Calculated properties

DFT-r2SCAN predicts that Cr1 Nb1 P1 in Pnma has an electrons per atom (filled shells, Nb 4d) of 4.4, a band centre from the Fermi level (filled shells, Nb 4d) of -3.00 eV, an electrons per atom (filled shells, Cr 3d) of 5.3, a band centre from the Fermi level (filled shells, Cr 3d) of -2.11 eV, an electrons per atom (filled shells, P 3p) of 3.6 and a band centre from the Fermi level (filled shells, P 3p) of -5.22 eV.
r2SCAN with HSE06 band edges predicts that the point defect V_{N} in beta-Ca3Al2N4 (Wyckoff position 8f (0.16, 0.07, 0.58)) (remark: further charges may be stable) has an emission width at 300 K (electron capture at charge +2) of 0.55 eV.
DFT-r2SCAN predicts that Ni3P in I-4 has an elastic constant (C11) of 285 GPa, an elastic constant (C12) of 194 GPa, an elastic constant (C13) of 184 GPa, an elastic constant (C33) of 299 GPa, an elastic constant (C44) of 69.1 GPa and an elastic constant (C66) of 80.6 GPa.
r2SCAN+rVV10 predicts that La8 P1 Sb3 Te4 in R-3m has a states at the Fermi level per eV per atom of its element (Te 5p) of 0.068.